First-principles data

With r2SCAN, we obtain for Hf₄TiZn₅ (space group #123) a principal component of the electric field gradient at the titanium site of -0.70 ×10²¹ V/m², an EFG asymmetry parameter η at the Ti site of 0.63, a Ti quadrupolar coupling constant C_Q (absolute value) of 4.21 MHz and a highest-frequency Ti NQR line of 0.864 MHz.
With r²SCAN+rVV10, we obtain for SrYMnSe4 (space group P21/m) a principal component of the electric field gradient at the manganese site of 5.71 ×10²¹ V/m², an EFG asymmetry parameter η at the Mn site of 0.22, a Mn quadrupolar coupling constant C_Q (absolute value) of 45.6 MHz and a highest-frequency Mn NQR line of 13.5 MHz.
With r2SCAN, we obtain for Ag₄F₆Mg (space group #128) a principal component of the electric field gradient at the silver site of -4.89 ×10²¹ V/m², an EFG asymmetry parameter η at the Ag site of 0.56, a principal component of the electric field gradient at the magnesium site of -0.79 ×10²¹ V/m², an EFG asymmetry parameter η at the Mg site of 0.00, a Mg quadrupolar coupling constant C_Q (absolute value) of 3.79 MHz and a highest-frequency Mg NQR line of 1.14 MHz.
Calculations on AuRa₂ (space group #58) with r2SCAN yield a principal component of the electric field gradient at the radium site of 13.0 ×10²¹ V/m² and an EFG asymmetry parameter η at the Ra site of 0.77.
Calculations on In₃Ir₂Ti₂Zr (space group #38) with r2SCAN yield a principal component of the electric field gradient at the zirconium site of 10.8 ×10²¹ V/m², an EFG asymmetry parameter η at the Zr site of 0.41, a Zr quadrupolar coupling constant C_Q (absolute value) of 45.9 MHz, a highest-frequency Zr NQR line of 13.4 MHz, a principal component of the electric field gradient at the titanium site of 5.18 ×10²¹ V/m² and an EFG asymmetry parameter η at the Ti site of 0.41.
Calculations on Cs₂F₁₂YZn₃ (space group #166) with r2SCAN yield a principal component of the electric field gradient at the zinc site of -3.91 ×10²¹ V/m², an EFG asymmetry parameter η at the Zn site of 0.23, a Zn quadrupolar coupling constant C_Q (absolute value) of 11.5 MHz and a highest-frequency Zn NQR line of 3.42 MHz.
Calculations on Cu₂Gd₄O (space group #139) with r2SCAN yield a principal component of the electric field gradient at the copper site of 5.74 ×10²¹ V/m², an EFG asymmetry parameter η at the Cu site of 0.00, a Cu quadrupolar coupling constant C_Q (absolute value) of 30.5 MHz, a highest-frequency Cu NQR line of 15.3 MHz, a principal component of the electric field gradient at the oxygen site of 3.04 ×10²¹ V/m² and an EFG asymmetry parameter η at the O site of 0.00.
Calculations on BaBrI₂K (space group #63) with r²SCAN+rVV10 yield a principal component of the electric field gradient at the bromine site of -1.88 ×10²¹ V/m², an EFG asymmetry parameter η at the Br site of 0.79, a Br quadrupolar coupling constant C_Q (absolute value) of 14.0 MHz and a highest-frequency Br NQR line of 7.71 MHz.
With r2SCAN, we obtain for Al₂CuNiRh₂Ti₂ (space group #115) a principal component of the electric field gradient at the titanium site of -0.20 ×10²¹ V/m², an EFG asymmetry parameter η at the Ti site of 0.95, a Ti quadrupolar coupling constant C_Q (absolute value) of 1.22 MHz, a highest-frequency Ti NQR line of 0.236 MHz, a principal component of the electric field gradient at the nickel site of -0.19 ×10²¹ V/m² and an EFG asymmetry parameter η at the Ni site of 0.10.
With r2SCAN, we obtain for Ag₂La₃Mg₇ (space group #166) a principal component of the electric field gradient at the silver site of -3.70 ×10²¹ V/m² and an EFG asymmetry parameter η at the Ag site of 0.00.
With r²SCAN+U, we obtain for CrO₁₂Pu₃Rb₂ (space group #12) a principal component of the electric field gradient at the rubidium site of -0.70 ×10²¹ V/m², an EFG asymmetry parameter η at the Rb site of 0.45, a Rb quadrupolar coupling constant C_Q (absolute value) of 2.25 MHz, a highest-frequency Rb NQR line of 1.16 MHz, a principal component of the electric field gradient at the chromium site of 2.22 ×10²¹ V/m² and an EFG asymmetry parameter η at the Cr site of 0.34.
Calculations on CdCuF₆K (space group #74) with r2SCAN yield a principal component of the electric field gradient at the potassium site of -1.04 ×10²¹ V/m², an EFG asymmetry parameter η at the K site of 0.63, a K quadrupolar coupling constant C_Q (absolute value) of 1.52 MHz, a highest-frequency K NQR line of 0.808 MHz, a principal component of the electric field gradient at the copper site of 6.82 ×10²¹ V/m² and an EFG asymmetry parameter η at the Cu site of 0.03.
Calculations on CaMgNi (space group #189) with r2SCAN yield a principal component of the electric field gradient at the calcium site of -0.81 ×10²¹ V/m², an EFG asymmetry parameter η at the Ca site of 0.04, a Ca quadrupolar coupling constant C_Q (absolute value) of 0.804 MHz, a highest-frequency Ca NQR line of 0.172 MHz, a principal component of the electric field gradient at the magnesium site of -0.63 ×10²¹ V/m² and an EFG asymmetry parameter η at the Mg site of 0.42.
Calculations on YTaC2 (space group Pnma) with r2SCAN yield a principal component of the electric field gradient at the yttrium site of 2.55 ×10²¹ V/m², an EFG asymmetry parameter η at the Y site of 0.70, a principal component of the electric field gradient at the tantalum site of 19.6 ×10²¹ V/m², an EFG asymmetry parameter η at the Ta site of 0.56, a Ta quadrupolar coupling constant C_Q (absolute value) of 1502 MHz and a highest-frequency Ta NQR line of 311 MHz.
Calculations on FeGd₄O₄Se₄ (space group #12) with r2SCAN yield a principal component of the electric field gradient at the iron site of -7.63 ×10²¹ V/m² and an EFG asymmetry parameter η at the Fe site of 0.12.
Calculations on Y2Co5Si4 (space group Fmmm) with r2SCAN yield a principal component of the electric field gradient at the yttrium site of 3.82 ×10²¹ V/m², an EFG asymmetry parameter η at the Y site of 0.37, a principal component of the electric field gradient at the silicon site of 4.45 ×10²¹ V/m² and an EFG asymmetry parameter η at the Si site of 0.96.
With r2SCAN, we obtain for Ti5Si2C3 (space group R-3m) a principal component of the electric field gradient at the silicon site of -8.46 ×10²¹ V/m² and an EFG asymmetry parameter η at the Si site of 0.00.
With r2SCAN, we obtain for La4Y4Sc (space group I4/mmm) a principal component of the electric field gradient at the lanthanum site of 2.73 ×10²¹ V/m², an EFG asymmetry parameter η at the La site of 0.44, a La quadrupolar coupling constant C_Q (absolute value) of 13.6 MHz, a highest-frequency La NQR line of 2.86 MHz, a principal component of the electric field gradient at the yttrium site of -2.83 ×10²¹ V/m² and an EFG asymmetry parameter η at the Y site of 0.73.
Calculations on Cs2SnSe2S (space group C2/m) with r²SCAN+rVV10 yield a principal component of the electric field gradient at the tin site of -12.9 ×10²¹ V/m², an EFG asymmetry parameter η at the Sn site of 0.90, a principal component of the electric field gradient at the sulfur site of -13.0 ×10²¹ V/m², an EFG asymmetry parameter η at the S site of 0.45, a S quadrupolar coupling constant C_Q (absolute value) of 21.8 MHz and a highest-frequency S NQR line of 11.2 MHz.
Calculations on Ba₃Ga₂In₂ (space group #71) with r2SCAN yield a principal component of the electric field gradient at the indium site of 9.56 ×10²¹ V/m², an EFG asymmetry parameter η at the In site of 0.29, an In quadrupolar coupling constant C_Q (absolute value) of 178 MHz, a highest-frequency In NQR line of 29.5 MHz, a principal component of the electric field gradient at the gallium site of 4.99 ×10²¹ V/m² and an EFG asymmetry parameter η at the Ga site of 0.53.
With r²SCAN+U, we obtain for Co₂CuO₈P₂ (space group #2) a principal component of the electric field gradient at the copper site of -9.25 ×10²¹ V/m², an EFG asymmetry parameter η at the Cu site of 0.09, a Cu quadrupolar coupling constant C_Q (absolute value) of 49.2 MHz, a highest-frequency Cu NQR line of 24.6 MHz, a principal component of the electric field gradient at the cobalt site of -7.08 ×10²¹ V/m² and an EFG asymmetry parameter η at the Co site of 0.36.
Calculations on Sc₂ZnZr (space group #99) with r2SCAN yield a principal component of the electric field gradient at the zirconium site of 0.62 ×10²¹ V/m², an EFG asymmetry parameter η at the Zr site of 0.00, a Zr quadrupolar coupling constant C_Q (absolute value) of 2.65 MHz, a highest-frequency Zr NQR line of 0.796 MHz, a principal component of the electric field gradient at the zinc site of -1.69 ×10²¹ V/m² and an EFG asymmetry parameter η at the Zn site of 0.00.
Calculations on AlNbV₂ (space group #123) with r2SCAN yield a principal component of the electric field gradient at the niobium site of -5.73 ×10²¹ V/m², an EFG asymmetry parameter η at the Nb site of 0.00, a Nb quadrupolar coupling constant C_Q (absolute value) of 44.3 MHz, a highest-frequency Nb NQR line of 7.39 MHz, a principal component of the electric field gradient at the vanadium site of 2.78 ×10²¹ V/m² and an EFG asymmetry parameter η at the V site of 0.59.
Calculations on Fe₄Ni₃Si (space group #71) with r2SCAN yield a principal component of the electric field gradient at the silicon site of -0.71 ×10²¹ V/m² and an EFG asymmetry parameter η at the Si site of 0.48.